First-principles data

the study of a defect (r²SCAN, against HSE06's band edges) predicts that interstitial H in NaSn2I5 (Pbam) has a formation energy of the defect with the Fermi level at mid-gap, under growth conditions that favour it of 1.54 eV.